DFT results

r2SCAN+rVV10 gives GaTeF in Pnnm, No. 58 a unit cell volume (12 atoms) of 274.6 Å³ and a volume per atom of 22.88 Å³.
r2SCAN+U gives CuTmO2 in R-3m, No. 166 a unit cell volume (hexagonal axes, 12 atoms) of 175.1 Å³ and a volume per atom of 14.59 Å³.
DFT-r2SCAN gives Cs2PbW3O12 in R32 a unit cell volume (hexagonal axes) of 868.3 Å³, a number of formula units Z of 3 and a volume per atom of 16.08 Å³.
PBE+U gives CoAg5F8 in R-3m, No. 166 a unit cell volume (hexagonal axes) of 703.1 Å³, a number of formula units Z of 3 and a volume per atom of 16.74 Å³.
DFT-PBEsol gives AgPdSc2 in Fm-3m, No. 225 a unit cell volume of 293.5 Å³ and a number of formula units Z of 4.
r2SCAN+D3(BJ)-ATM predicts that Ag2HgI4 in P-42m has a unit cell volume of 261.1 Å³ and a number of atoms in the cell of 7.
DFT-PBEsol gives RhV in Cmmm, No. 65 a unit cell volume (Z = 4) of 105.2 Å³ and a volume per atom of 13.15 Å³.
r2SCAN+U predicts that RbNa2CrO4 in P21/m has a unit cell volume (Z = 2) of 251.2 Å³ and a volume per atom of 15.70 Å³.